Within r²SCAN + spin-orbit coupling, free carriers (electrons) in tetragonal TlCl₂ [I4₁/a, #88] is found to have a thermopower S with 1e+18 carriers/cm³ at 600 K of -713 μV K⁻¹, a thermopower S with 1e+19 carriers/cm³ at 600 K of -515 μV K⁻¹, a thermopower S with 1e+20 carriers/cm³ at 600 K of -317 μV K⁻¹ and a thermopower S with 1e+21 carriers/cm³ at 600 K of -121 μV K⁻¹.
triclinic C₃₀H₂₂Cl₆N₆Pd [P-1, #2] was studied in r²SCAN+rVV10, where its splitting of the top two valence bands equals 0.15 eV.
orthorhombic Pd₂Au₃In₈ [Cmmm, #65] was studied in PET-OMat-S (machine-learned potential), where its Voigt–Reuss–Hill shear modulus equals 17.23 GPa, its E_VRH equals 47.68 GPa, its polycrystalline Poisson's ratio ν (Hill average) equals 0.384, its longitudinal wave velocity of the polycrystalline aggregate equals 3.067 km s⁻¹, its transverse sound velocity vt of the polycrystalline aggregate equals 1.333 km s⁻¹ and its ΘD (elastic) equals 158.3 K.
rhombohedral AgCu₂In₄ [R-3m, #166] was studied in PBEsol, where its incompressibility equals 75 GPa.